formula & space group & method & quadrupole coupling size (S) [MHz] & highest NQR line (S) [MHz] \\
\hline
Eu1 K1 S2 & R$\bar{3}$m & r2SCAN+rVV10 & 2.55 & 1.28 \\